DFT results

1. BiSnInAu2 [C2/m]: r²SCAN+rVV10 avg. Bader charge (Au) -0.81 e, avg. Bader charge (In) 0.66 e, avg. Bader charge (Sn) 0.63 e, avg. Bader charge (Bi) 0.34 e
2. glassy SiCN:H (23 at.% Si, 20 at.% C, 31 at.% N and 26 at.% H, 2.621 g/cm3): r²SCAN+rVV10 (remark: a learned potential made the glass) pressure 3.9 GPa
3. C8H9F2N3O4 [P21]: r²SCAN+rVV10 volume 8.7 Å³/atom
4. CuLi2RbSe2 [I4/mmm]: r²SCAN + spin-orbit coupling r2SCAN Eg w/ SOC 2.61 eV